compound; symmetry; case; experiment; theory; remark; result
Y2GeTe7; Cmmm; -; -; optB86b-vdW; -; formation energy -0.75 eV/atom
ScCu2Si; Cmcm; -; -; r²SCAN; -; "interband ε_2 at 3 eV 10; interband ε_2 at 5 eV 8.7"
Hf2SiGeO8; Pmma; -; -; r²SCAN; -; directionally averaged hole effective mass (harmonic mean) 1.773 mₑ
ScFeSb; P6_3mc; (0001)-layered antiferromagnetic order; -; SOGGA; -; atomic volume 17.0 Å3/atom
YPdPtSi2(112) slab; P4/nmm; PtSi-terminated, with Y2Pd2Si2 beneath; -; r²SCAN; -; mean in-plane tensile surface stress 1.8 N/m
HgZnS2; I-42d; -; -; HSE; -; "unit-cell parameter a 5.688 Å; c 11.23 Å; density ρ 6.034 g/cc; mean distance to the closest neighbouring atom 2.406 Å; average distance from S to its 4 nearest neighbors 2.457 Å"
Ni2RhAl; P4/mmm; constrained to the Pt2RhAl lattice; -; r2SCAN+SOC; -; "D(E) averaged from about 0.2 eV below to about 0.2 eV above E_F 0.870 states/eV per atom; largest local spin magnetic moment μ_spin 0.665 Bohr magnetons; maximum absolute m_orb over all atomic sites 0.048 Bohr magnetons"
Ag2CdSiSe2S2; C2; N substitutional on Se (NSe), under the most favorable growth conditions for the defect; -; r2SCAN with HSE06 band edges; further charges may be stable; defect formation energy with E_F halfway between the VBM and CBM 2.74 eV
K2GeF6; P-3m1; Tb on K's site, in the growth that favours it most; -; r2SCAN with HSE06 band edges; -; "defect formation energy of the +2 charge state for E_F at the valence band edge -7.81 eV; defect formation energy of the 0 charge state for E_F at the valence band edge 3.57 eV"
Nb3CS3; P2_1/m; -; -; r²SCAN; metallic, and in good metals electrons carry most of the heat; "B/G 1.47; longitudinal sound velocity 5.98 km/s; sound velocity v_T (shear mode) 3.57 km/s; Debye velocity 3.96 km/s; T_Debye 464 K; κ_ph,min 1.1 W/(m·K)"
HfZrNb2Ge2; I4mm; -; -; r²SCAN; metallic, and in good metals electrons carry most of the heat; "B/G 2.26; longitudinal sound velocity 5.22 km/s; sound velocity v_T (shear mode) 2.75 km/s; Debye velocity 3.08 km/s; T_Debye 347 K; κ_ph,min 0.86 W/(m·K)"
Mg3Sc9O2; P-3m1; Cu substitutional on Mg (CuMg) (site 2 of 2), on 1 of 6 sublattice sites; -; MACE-MPA-0 (machine-learned potential); -; energy of substitution -0.03 eV
Ta4Al; I4/m; -; Ta4Al (phase not stated): formation enthalpy = -43.5 kJ/mol (298 K, Knudsen effusion mass spectrometry); HSE; -; formation energy -0.12 eV/atom
Rb3SbF6; R3; -; -; r2SCAN+rVV10; -; calculated E_gap 4.99 eV
TbPdTl; P-62m; -; -; r²SCAN; -; "Drude plasma frequency 3.6 eV; ⟨v_F²⟩^(1/2) 0.35 ×10⁶ m/s; N_↑(E_F) + N_↓(E_F) 0.86 per eV per atom; λ 0.71; electron-phonon coupling parameter for transport 0.62; phonon energy ħω where cumulative λ_tr(ω) reaches λ_tr/2 9.5 meV"
HfTiMn2; Fm-3m; -; -; r²SCAN; -; "5d-projected local density of states at the Fermi level per eV per hafnium atom 0.92; 3d-projected local density of states at the Fermi level per eV per titanium atom 0.99; 3d-projected local density of states at the Fermi level per eV per manganese atom 1.20"
cubic ZnS (110) with a tetragonal CuGaS2 (110) overlayer; -; -; -; r2SCAN+rVV10; -; "work of separation (WoS) 1.31 J m-2; distance between the closest film and substrate atoms 2.28 Å; interfacial dipole step Δ_dip 0.16 eV"
Na2OsO4; P-62m; free carriers (electrons); -; HSE06 + spin-orbit coupling; The electrons are so heavy that they may hop rather than move in bands, which the calculation assumes; "maximum S²σ/τ at room temperature 4.3 ×10¹⁰ W/(m K² s); maximum S²σ/τ at 600 K 7.7 ×10¹⁰ W/(m K² s); maximum S²σ/τ at 900 K 8.3 ×10¹⁰ W/(m K² s)"
Na2NpPuN4; P2/m; -; -; r²SCAN; -; "N_v at room temperature 1e+20 per cm³; energy offset ΔE to the next same-spin valence band 0.05 eV; E_VBM − E_VBM(opposite spin) 0.62 eV"
Hf4ZrS10; C2/m; +1.5% [010]/[001] shear strain; -; DFT-LDA; -; directionally averaged hole effective mass (harmonic mean) 0.738 mₑ
ilmenite-type CoMnO3; -; -; -; r2SCAN+U; -; "B/G 2.24; longitudinal sound velocity 7.46 km/s; sound velocity v_T (shear mode) 3.95 km/s; Debye velocity 4.41 km/s; T_Debye 616 K; κ_ph,min 1.9 W/(m·K)"
AgSnO(PO4); C2/c; at 600 K; -; r²SCAN; -; "frequency ω at which the normalized cumulative κ_L of 100 nm grains reaches 50% 100 1/cm; frequency ω at which the normalized cumulative κ_L of 100 nm grains reaches 90% 511 1/cm"
Th2AsI2; P-3m1; -; -; r2SCAN+rVV10; -; "reflectance (λ = 450 nm) 14 %; reflectance (λ = 550 nm) 29 %; reflectance (λ = 633 nm) 32 %; reflectance (λ = 650 nm) 33 %"
Fm-3m Pt(110) on P63/m Si3N4(10-10), fit 2; -; -; -; r2SCAN+rVV10 with HSE06 band edges; this method failed a lab check: a barrier's change between two metals on one substrate; "n-SBH 4.40 eV; p-SBH 1.39 eV"